Calculated properties

## TiGeO4 (P2/c, no. 13)
DFT (r2SCAN) results
total spin moment: 0.00 μB/formula unit

## Cu8SiS6 (Pmn2_1, no. 31)
DFT (r2SCAN) results
total spin moment: 0.00 μB/formula unit

## TiBrI2 (Ama2, no. 40)
r2SCAN+D3(BJ) results
remark: another spin order may be lower
total spin moment: 1.0 μB/formula unit

## VOsSb3 (P-4c2)
DFT (r2SCAN) results
remark: the magnetic order is undecided
total spin moment: 0.00 μB/formula unit

## Cs4K2Ni2O7 (C2/m, no. 12)
DFT (r2SCAN) results
total spin moment: 0.00 μB/formula unit

## Mg3SbN (Pm-3m)
DFT (PBE) results
total spin moment: 0.00 μB/formula unit

## anti-Ruddlesden–Popper Ca4As2O (I4/mmm, no. 139)
r2SCAN+rVV10 results
total spin moment: 0.00 μB/formula unit

## thortveitite-type In2Ge2O7
DFT (r2SCAN) results
total spin moment: 0.00 μB/formula unit

## MgCdSe2 (Cmmm, no. 65)
r2SCAN+rVV10 results
total spin moment: 0.00 μB/formula unit

## Li2NiV3O8 (P31c, no. 159)
DFT (r2SCAN) results
total spin moment: 0.00 μB/formula unit

## Ag2MnBr6 (Pnnm)
r2SCAN+U+rVV10 results
total spin moment: 3.02 μB/formula unit

## WMoF6 (P21/c)
DFT (r2SCAN) results
total spin moment: 0.00 μB/formula unit

## La3As5O12 (R3)
hybrid DFT (HSE06) results
total spin moment: 0.00 μB/formula unit

## AuSn2P (R-3m, no. 166)
DFT (r2SCAN) results
total spin moment: 0.00 μB/formula unit

## VP2 (C2/m, no. 12)
DFT (r2SCAN) results
total spin moment: 0.00 μB/formula unit

## Ba2MoSnAs4 (P-1, no. 2)
DFT (r2SCAN) results
total spin moment: 0.00 μB/formula unit

## KEuPSe4 (P2_1/m, no. 11)
BEEF-vdW results
total spin moment: 7.0 μB/formula unit

## TiTaB2 (Amm2, no. 38)
DFT (r2SCAN) results
total spin moment: 0.00 μB/formula unit

## SrSc2NiO5 (I4/mcm)
DFT (r2SCAN) results
remark: another spin order may be lower
total spin moment: 2.00 μB/formula unit

## NaCl-type GdO
DFT (r2SCAN) results
total spin moment: 0.00 μB/formula unit

## ullmannite-type IrSbSe (P213)
DFT (r2SCAN) results
total spin moment: 0.00 μB/formula unit

## TiWCo4 (R-3m, no. 166)
DFT (PBEsol) results
remark: another spin order may be lower
total spin moment: 1.33 μB/formula unit

## CsLi2Sb (Pmmn)
DFT (r2SCAN) results
total spin moment: 0.00 μB/formula unit

## MnFeCo3Ni3 (P4mm)
DFT-LDA results
remark: another spin order may be lower
total spin moment: 9.35 μB/formula unit